- AcAs (Fm3̄m): r2SCAN net moment per formula unit 0.00 μB
- Hf2ON2 (P1): r2SCAN+rVV10 total spin moment 0.00 μB/formula unit
- Heusler Co₂MnSb (Fm3̄m): rSCAN magnetic moment 6.0 μB/formula unit
- sanguite (Cl₃CuK) (P2₁/c): r2SCAN (remark: not the ground state) magnetic moment 1.0 μB per formula unit
- Tl2Mn2Cl7 (C2/m): r2SCAN+U+rVV10 magnetic moment per formula unit 0.00 μB
- Li3ZnAlS4 (P1): r2SCANh net moment 0.00 μB/formula unit
- Al₂InMnS₈Zn₂ (C2/m): PBEsol (remark: another spin order may be lower) net moment per formula unit 3.91 μB
- orthorhombic GeMnNi (Pnma): r2SCAN+rVV10 total magnetic moment 3.26 μB per formula unit
- Al₃C₆Nb₄ (P6₃/mmc): r2SCAN net moment 0.00 μB per formula unit
- CRu₃Sn (Pm3̄m): r2SCAN magnetic moment per formula unit 0.00 μB
- F₅₆I₈Xe₇Zn (C2/m): r2SCAN+rVV10 net magnetic moment 0.00 μB per formula unit
- Mn₂NaO₄ (C2/m): r2SCAN+U (remark: the magnetic order is undecided) total spin moment 7.0 μB per formula unit